compound & space group & system & method & remark & result \\
\hline
PtGeSe & Pca21 & - & r2SCAN & - & largest linear electro-optic coefficient 0.92 pm/V; (n³r)_max 76.5 pm/V; largest electro-optic n³r normalised to the permittivity along the field 2.99 pm/V \\
Au2TlBi2 & C2/m & (310) surface plane & r²SCAN+rVV10 & - & E_surf 0.6 J/m^2 \\
Co-1212 (Sr2YCu2CoO7) & - & - & r²SCAN+U and HSE06 & - & ωLO,max 717 1/cm \\
YAgTe2 & P-421m & interstitial Y & r²SCAN+rVV10 with HSE06 band edges & further charges may be stable & emission bandwidth at 300 K for hole capture by a center of charge +2 0.27 eV \\
spinel MgGa2O4 & Fd-3m & - & r2SCAN & - & conduction-band Fröhlich electron–phonon coupling constant 1.34; electron polaron binding energy Ep 113 meV; electron polaron mass 0.40 m₀; valence-band Fröhlich constant 3.81; hole polaron binding energy 332 meV; average LO phonon energy 82 meV \\
Ba3Mo2O9 & R-3c & - & GAM & - & average electron effective mass 3.32 m₀ \\
AuIr(SO4)2 & C2/m & - & r2SCAN & has imaginary modes; without LO-TO splitting & maximum zone-center phonon frequency (no LO-TO splitting) 1244 1/cm \\
Cs2MnVBr6 & Fm-3m & - & r²SCAN+U+rVV10 & - & nearest-neighbour V–Br distance 2.66 Å; nearest-neighbour Mn–Br distance 2.68 Å; nearest-neighbour Cs–Br distance 3.78 Å \\
C13H16O3 & P2_1 & - & r²SCAN+rVV10 & - & avg. Bader vol. (C) 8.0 Å3; avg. Bader vol. (H) 6.6 Å3; avg. Bader vol. (O) 18.0 Å3 \\
LiFeO2 & I41/amd & spins parallel & LDA & doubtful & magnetization M 0.7 Bohr magnetons per atom \\
Ca4Y2Mn3Al9 & P-3m1 & double counting: fixed, bands: pbesol, kelvin: 600 & PBEsol+DMFT at 600 K with a fixed double counting & - & percentage of magnetic-ion-derived states at the poorer edge of the DMFT gap Eg, reported as 0 if Eg is zero or set by a wide band 0.00 %; site-averaged persistent magnetic moment μ_Mn in DMFT 3.55 Bohr magnetons \\
ordered Zr0.25Ti0.75Pd3 & P4/mmm & - & r2SCAN & - & nearest-neighbour Ti–Pd distance 2.74 Å; Pd–Pd nearest-neighbor distance 2.75 Å; nearest-neighbour Zr–Pd distance 2.77 Å \\
BaInSn & P-6m2 & - & r2SCAN & - & real part of the dielectric function at 633 nm 3.2; imaginary permittivity ε″ at 633 nm 20 \\
YNi3Si3 & I4/mmm & - & r2SCAN & - & ρλ product along the least favorable axis 27.6 ×10⁻¹⁶ Ω m² \\
ordered In0.4Al0.6P & I-4m2 & at a pressure of 3 GPa & PET-MAD-S 1.6 (machine-learned potential) & without LO-TO splitting & maximum zone-center phonon frequency (no LO-TO splitting) 469 1/cm \\
Fr2AgPuBr6 & Fm-3m & - & r²SCAN+rVV10 & - & volume per atom 36 Å^3/atom \\
Sr2MgAg3 & Cm & - & r2SCAN & - & G 15.3 GPa; Young's modulus of elasticity 40.5 GPa; transverse contraction ratio 0.33; density ρ 5.43 g/cm^3; bulk modulus (K) 38.9 GPa; Ranganathan–Ostoja-Starzewski anisotropy index 0.77 \\
Ti2Co2Pt2ZnAl & P-4m2 & - & r²SCAN with spin–orbit coupling & - & anisotropy constant K 2.56 MJ/m³; magneto-crystalline anisotropy energy E_MCA 0.88 meV per magnetic atom \\
InTe & R-3m & arsenic substituting for tellurium (AsTe) & HSE06 & - & acceptor level (0/-1) above Ev 0.03 eV; acceptor level (0/-1) below Ec 0.93 eV \\
CuIn3As2Se2 & P-4m2 & - & r2SCAN & - & volume per atom 27 Å^3/atom \\
Ta2Nb3 & Fmmm & - & HSE06 & - & lowest q = 0 optical phonon frequency ν_opt (minus sign if imaginary) 52.11 1/cm \\
C10H18 & P21/c & at 0.5 GPa & r²SCAN+D3(BJ) & - & calculated bandgap energy 6.6 eV \\
LaBi5O9 & Cm & - & r²SCAN+rVV10 & - & energy above the ground-state hull 73 meV per atom; atomization energy per atom 4.54 eV/atom; density ρ 8.89 g/cm^3; formation energy E_f calculated with spin–orbit coupling (SOC) -1.553 eV/atom \\
Ca2MnO4 & I4/mmm & (101) surface plane, terminated by a half-occupied layer of O over Ca, from the bulk band edges & r²SCAN+U & - & surface electron affinity χ 3.7 eV \\
K2EuF6 & Immm & - & r2SCAN & - & DOS-weighted average phonon frequency ωav 211 1/cm; TD derived from the average phonon frequency 404 K; widest gap in the phonon density of states 0 1/cm; E_ZPE 39.2 meV per atom; isochoric specific heat capacity (298 K) 0.591 kJ/(kg K) \\
Sr3Te2S & I4/mmm & - & r²SCAN+rVV10 with HSE06 band edges & - & p-type doping limit above the VBM -0.27 eV; n-type Fermi-level limit below the conduction band edge -1.14 eV \\
Zr4Ni2N & Fd-3m & - & r2SCAN & - & unscreened Drude plasma energy 1.90 eV; lowest plasmon energy ħω_pl 16.15 eV; solar absorptance of an opaque sample 47 %; light transmittance τv of a 10 nm layer 26 %; mean imaginary dielectric constant ε₂ due to interband transitions at wavelengths of 800 to 2500 nm 37 \\
Er2HfS5 & Pnma & cobalt substituting for hafnium (CoHf), growth conditions most conducive to defect formation & r²SCAN with HSE06 band edges & - & defect formation energy of the +1 charge state for EF at the valence band edge 1.83 eV; defect formation energy of the 0 charge state for EF at the valence band edge 1.71 eV; defect formation energy of the -1 charge state for EF at the valence band edge 2.53 eV; defect formation energy of the -2 charge state for EF at the valence band edge 4.06 eV \\
ordered Hg0.75Zn0.25Te & I-42m & (101) surface plane & r²SCAN+rVV10 & - & E_surf 0.4 J/m^2 \\
Y5FeAg2 & Pbam & - & r2SCAN & - & number of electrons in occupied 4d states per Y atom 2.1; centre of gravity of the occupied Y 4d states with respect to the Fermi energy -1.37 eV; number of electrons in occupied 3d states per Fe atom 6.8; centre of gravity of the occupied Fe 3d states with respect to the Fermi energy -2.04 eV; number of electrons in occupied 4d states per Ag atom 9.7; centre of gravity of the occupied Ag 4d states with respect to the Fermi energy -5.14 eV \\
MnPd2Pt5 & I4/mmm & - & r2SCAN & - & enthalpy of formation -0.3 eV/atom \\
Cm3Si2S8I & C2/c & - & r2SCAN & - & magnitude of the Cm spin magnetic moment with spin-orbit coupling 6.61 Bohr magnetons; total spin mag. moment incl. SO coupling 6.84 μB per formula unit \\